First-principles data

| Compound | Symmetry | Case | Theory | Electronic heat capacity coefficient γ [mJ/(mol K²)] |
|---|---|---|---|---|
| Ti2BiSb3 | Fmm2 | - | PBEsol+DMFT | 4.650 |
| FeGa2Ti2 | P4/mbm | +3% biaxial strain in the (001) plane, other dimensions held | PBEsol+DMFT | 23.925 |
| Ni3Rh | Pmmn | - | PBEsol+DMFT | 48.56 |
| Pd7V | Fm-3m | - | PBEsol+DMFT | 31.312 |